{"formula": "SrHgSi", "sg": "P63/mmc", "xc": "PET-MAD-S 1.6 (machine-learned potential)", "wavenumber of the lowest-lying optical phonon at the Brillouin zone centre (negative if imaginary) [1/cm]": 49.91}
{"formula": "rocksalt common salt", "sg": "Fm-3m", "lab value": "cohesive energy = 3.3 eV per atom (single crystal, 0 K, Born-Haber cycle)", "xc": "r²SCAN+rVV10", "E_coh [eV per atom]": 3.37}